Calculations on the cobalt gallium germanide Co4Ga3Ge (P4/mmm) with r²SCAN yield an energy above hull (E_hull) of 52 meV per atom, a cohesive energy of 4.03 eV/atom, a N(E_F) of 0.34 per eV per atom, a bare electronic specific heat coefficient γ of 6.48 mJ/(mol K²) and a crystallographic density D_x of 9.16 g/cm³. Calculations on the La-Mn-Ga compound La2MnGa6 (Fm-3m) with r²SCAN yield an energy above hull (E_hull) of 5 meV per atom, a cohesive energy of 3.75 eV/atom, a N(E_F) of 0.34 per eV per atom, a bare electronic specific heat coefficient γ of 7.11 mJ/(mol K²) and a crystallographic density D_x of 6.78 g/cm³. With r²SCAN, we obtain for the Mg-Pd-Au compound Mg2Pd2Au (Cmc21) an energy above hull (E_hull) of 58 meV per atom, a cohesive energy of 3.60 eV/atom, a N(E_F) of 0.26 per eV per atom, a bare electronic specific heat coefficient γ of 3.05 mJ/(mol K²), a crystallographic density D_x of 9.35 g/cm³ and a ΔE_f with SOC of -0.590 eV/atom. Calculations on the Pd-Zn-In compound Pd5ZnIn4 (P4/mmm) with r²SCAN yield an energy above hull (E_hull) of 21 meV per atom, a cohesive energy of 3.71 eV/atom, a N(E_F) of 0.33 per eV per atom, a bare electronic specific heat coefficient γ of 7.8 mJ/(mol K²) and a crystallographic density D_x of 10.49 g/cm³.